Computed values

Formula & Space group & Case & Functional & Remark & Energy relative to the Fm-3m order [meV/atom] \\
\hline
Cs2LuInI6 & P4/mmm & P4/mmm configuration, 67% heteroatomic pairs & r2SCAN & - & 38.13 \\
MnFe3 & Pmma & - & LDA & doubtful: it includes the strain energy of another functional's geometry & -10.15 \\